First-principles data

- CaPbTi2O6 (Pmm2): PET-OMat-S (machine-learned potential) unit cell volume 136.0 Å³, number of atoms in the cell 10
- V7Ge (I4/mmm): r²SCAN unit cell volume (16 atoms) 214.0 Å³
- Y4AuTe3 (Cmmm): r2SCAN+rVV10 unit cell volume (Z = 2) 456.6 Å³
- SrMg2N2 (P-3m1): r²SCAN unit cell volume 71.70 Å³, number of atoms in the cell 5
- disodium ditungstate (Cmc21): r²SCAN unit cell volume 552.6 Å³, number of formula units Z 4
- BaSn (Cmcm): r²SCAN unit cell volume 319.6 Å³, number of atoms in the cell 8, volume per atom 39.95 Å³
- La3Au3BiSbPH3 (R3): r2SCAN+D3(BJ)-ATM+SOC unit cell volume (hexagonal axes) 721.1 Å³, number of atoms in the cell 36
- GaAlP2 (P3m1): GGA-PBE unit cell volume 83.83 Å³, number of formula units Z 1
- CeVO4 (I41/a): r²SCAN unit cell volume (Z = 4) 314.6 Å³, volume per atom 13.11 Å³
- TaCoCuAl (P4mm): r²SCAN unit cell volume (4 atoms) 52.49 Å³, volume per atom 13.12 Å³
- Co3B (I-42m): PET-OMat-S (machine-learned potential) unit cell volume (Z = 8) 295.6 Å³
- BaMg2Au2 (I4/mmm): BEEF-vdW unit cell volume (10 atoms) 265.3 Å³
- Rb2PbSn2Se4 (C2/m): r²SCAN unit cell volume 592.7 Å³, number of formula units Z 2
- MgHg2O3 (Cmc21): MACE-MPA-0 (machine-learned potential) unit cell volume 386.8 Å³, number of atoms in the cell 24, volume per atom 16.12 Å³
- CaMg3O4 (Cmmm): r2SCAN0 unit cell volume 164.5 Å³, number of atoms in the cell 16, volume per atom 10.28 Å³
- LiMg2MnO4 (I-4m2): r2SCAN+U unit cell volume 144.2 Å³, number of formula units Z 2